First-principles data

BaHf4Te8 in R-3m | HSE06 | theoretical band gap 0.0 eV
TaMo5 in Cmmm, at 15 GPa | HSE06 | theoretical band gap 0.0 eV
H4MgRb2 in I4/mmm | HSE06 | theoretical band gap 4.3 eV
CoNiTiZn in F-43m | HSE06 | theoretical band gap 0.0 eV
Sb2Se2Te in Pnma | HSE06 | theoretical band gap 0.4 eV
K2CuMnCl5 in Cmc21 | r2SCAN+U+rVV10 | theoretical band gap 2.2 eV
AsBiSc2 in R-3m | HSE06 | theoretical band gap 0.0 eV
BrLi7N2 in Cmmm | HSE06 | theoretical band gap 2.7 eV
CaAl1.75V0.25O4 in Pnma, random substitutional alloy | HSE06 | theoretical band gap 3.2 eV
CoFr3H6 in Fm-3m | HSE06 | theoretical band gap 3.9 eV
Ca3CeO12V4 in Pm | HSE06 | theoretical band gap 0.0 eV
Ti3Pd3Ge2Si, (10-10) film, about 11 Å thick (on the ordered crystal's own axes), with Sn for the outermost Ge | HSE06 | theoretical band gap 0.0 eV